Simulation summary

## ordered ZnTe$_{0.75}$S$_{0.25}$ in Pmn2$_{1}$, No. 31
r²SCANh results
enthalpy of formation: -0.69 eV/atom

## L12 ZrIr$_{3}$
DFT (r2SCAN) results
D$_{calc}$: 17.92 g/cm^3
signed distance to the hull of all other phases (positive above): -129 meV per atom
E$_{coh}$: 7.57 eV/atom
total DOS at the Fermi energy: 0.63 per eV per atom

## post-titanite CaGe$_{2}$O$_{5}$, antisite Ge on the Ca sublattice, defect formation energy minimized over growth conditions
r²SCAN with HSE06 band edges results
formation energy (charge +2, Fermi level at VBM): -4.43 eV
formation energy (charge +1, Fermi level at VBM): -1.14 eV
formation energy (charge 0, Fermi level at VBM): 1.52 eV

## Pd5AgGa3 in P63/mcm
DFT (r2SCAN) results
reflectivity (450 nm): 49 %
reflectivity (550 nm): 55 %
reflectivity (633 nm): 61 %
reflectivity (650 nm): 63 %

## MgTi$_{6}$Pd$_{12}$ in R$\bar{3}$, No. 148
DFT (r2SCAN) results
intraband plasma frequency: 1.39 eV
Fermi velocity v$_{F}$ (rms): 1.24 ×10⁵ m/s
product of electrical resistivity ρ and carrier mean free path λ: 34.8 ×10⁻¹⁶ Ω m²
minimum plasma frequency: 1.32 eV
maximum plasma frequency: 1.52 eV
resistivity × MFP along the best axis: 29.5 ×10⁻¹⁶ Ω m²

## TaSbO$_{4}$F$_{2}$ in P$\bar{1}$, No. 2
DFT (r2SCAN) results
net magnetic moment μ: 0.00 μB/atom

## Y2GeSi in Pmc21
DFT (r2SCAN) results
EFG V$_{zz}$ (Ge): -8.54 ×10²¹ V/m²
EFG asymmetry (Ge): 0.32
Ge NQCC (absolute value): 40.5 MHz
highest ν$_{NQR}$(Ge): 6.69 MHz
EFG V$_{zz}$ (Si): -3.47 ×10²¹ V/m²
EFG asymmetry (Si): 0.37

## VWIrNi in Pmmm, No. 47
PET-OMat-S (machine-learned potential) results
enthalpy of formation: -0.25 eV/atom

## LiHgGaF$_{6}$ in P$\bar{3}$1c, No. 163
DFT (r2SCAN) results
m*$_{DOS}$ (electrons): 0.55 m_e
N$_{c}$ at 300 K: 1e+19 per cm³
energy of the next conduction band above the lowest one: 1.16 eV
m$_{h}$*: 1.9 m_e
valence-band density-of-states effective mass: 13 m_e
N$_{v}$ at 300 K: 1.1e+21 per cm³

## YNiGa2 in Cmcm
DFT (r2SCAN) results
EFG V$_{zz}$ (Ga): 6.66 ×10²¹ V/m²
EFG asymmetry (Ga): 0.07
Ga NQCC (absolute value): 27.5 MHz
highest ν$_{NQR}$(Ga): 13.8 MHz

## P21/c XeF4(10-2) on Pnma LaScO3(001), fit 2
r²SCAN+rVV10 with HSE06 band edges results
valence band step from the substrate to the film: -0.687 eV
conduction band step from the substrate to the film: -1.88 eV

## Si, migration of the Ge interstitial, diamond-cubic, net charge 0
DFT (r2SCAN) results
migration barrier in all three dimensions: 0.45 eV

## NbZnAl2 in I-4m2
DFT (r2SCAN) results
400–700 nm absorption cross section per volume of a sphere in water in the small-particle limit: 9.5 μm²/μm³
700–1350 nm absorption cross section per volume of a sphere in water in the small-particle limit: 7.1 μm²/μm³

## NaMgNiIO6 in P312
DFT (r2SCAN) results
calculated lowest direct bandgap: 2.20 eV
bandgap calculated with spin–orbit coupling (SOC): 2.17 eV

## CaPt$_{2}$Al$_{2}$ in I4/mmm, No. 139
DFT (r2SCAN) results
shear modulus: 39 GPa
Young modulus: 104 GPa

## CuAu-ordered CuAlSe$_{2}$, n-type carriers
r²SCAN + SOC results
Seebeck coefficient S at T = 300 K and doping concentration 1e+18 cm⁻³: -305 μV/K
Seebeck coefficient S at T = 300 K and doping concentration 1e+19 cm⁻³: -130 μV/K
Seebeck coefficient S at T = 300 K and doping concentration 1e+20 cm⁻³: -36 μV/K

## Ti10In3Sb3 in P-62m
the Boltzmann equation for a metal (r²SCAN, scaled by Ziman's formula, with PBEsol's spin-orbit correction) results
phonon-limited resistivity at 77 K from the Ziman formula (r2SCAN, including any spin-orbit correction): 19.06 uOhm cm

## arsenopyrite-type RuAsS
hybrid DFT (HSE06) results
volume per atom: 15.9 Å³/atom

## Na2MgCdF6 in P21/c
DFT (r2SCAN) results
shortest Mg–F bond length: 1.97 angstrom
shortest Cd–F bond length: 2.20 angstrom
shortest Na–F bond length: 2.27 angstrom

## Cu7PSe6 in Pna21
r²SCAN + SOC results
spin splitting ΔE$_{VB}$: 0.00 meV
CB spin splitting: 6 meV
spin-splitting strength α in the conduction band: 0.17 eV Å

## Au2Al in Cmc21
DFT-PBEsol results
lowest zone-centre optic mode frequency (negative when imaginary): 39.50 1/cm

## Mg$_{17}$PtAl$_{11}$ in Cm, No. 8
DFT (r2SCAN) results
density of states at the Fermi energy: 0.34 per eV per atom

## 4H-SnSe$_{2}$, (0001) facet, Se-terminated, with Sn beneath, from the bulk band edges
hybrid DFT (HSE06) results
surface EA: 5.33 eV
measured: SnSe2 (P-3m1): surface electron affinity 5.18 eV (n-type)

## EuZnGeS$_{4}$ in Fddd, No. 70
hybrid DFT (HSE06) results
calculated lowest direct bandgap: 1.26 eV
measured: EuZnGeS4 (orthorhombic, Fdd2): band gap 2.26 eV (single crystal)

## Fe3Pd12Au in P4/mmm
DFT (r2SCAN) results
shortest Fe–Pd bond length: 2.67 angstrom
first-neighbor distance r(Pd–Pd): 2.71 angstrom
shortest Pd–Au bond length: 2.75 angstrom

## Ba5Mg4Au4 in I4/m
DFT (r2SCAN) results
400–700 nm absorption cross section per volume of a sphere in water in the small-particle limit: 31 μm²/μm³
700–1350 nm absorption cross section per volume of a sphere in water in the small-particle limit: 5.4 μm²/μm³

## FePt4 in I4/m
DFT (r2SCAN) results
bare Drude plasma energy: 4.58 eV
smallest principal Drude plasma energy ħω_p: 4.49 eV
plasmonic figure of merit −ε′/ε″ at 633 nm: 0.44
solar absorptance at zero transmittance: 30 %
luminous transmittance of a 10 nm thick film: 14 %
width of the hyperbolic region: 0.00 eV

## Pb$_{5}$S$_{2}$SeTe$_{2}$ in R$\bar{3}$m, No. 166
DFT (r2SCAN) results
volume per atom: 30.3 Å³/atom

## Ti$_{2}$VO$_{6}$ in Pnnm, No. 58
r²SCAN+U results
Neel temperature: 8.0 K
molecular-field ordering temperature: 10 K
Curie-Weiss temperature θ$_{CW}$: -5.9 K
bandwidth of spin-wave excitations: 6.0 meV
maximum magnon propagation speed: 2.6 km/s
slowest magnon speed: 1.8 km/s

## junction between Ge and GaP$_{0.5625}$Sb$_{0.4375}$ grown on Ge(110)
HSE06 + SOC results
valence band step from the second layer to the first layer: 0.277 eV
calculated bandgap of the first layer: 0.716 eV
calculated bandgap of the second layer: 1.207 eV

## AlTaO4 in C2/m
DFT (r2SCAN) results
B/G: 2.31
P-wave velocity V$_{P}$: 7.05 km/s
transverse acoustic velocity: 3.70 km/s
v$_{m}$: 4.14 km/s
T$_{D}$: 542 K
minimum lattice thermal conductivity: 1.6 W/mK

## BaAlIn$_{3}$ in I4mm, No. 107
hybrid DFT (HSE06) results
volume per atom: 28.5 Å³/atom